DFT results

According to r2SCAN meta-GGA, Ni5Zn2GeB2 (P4/mbm) has a (ρλ)_max (worst transport axis) of 18.1 ×10⁻¹⁶ Ω m².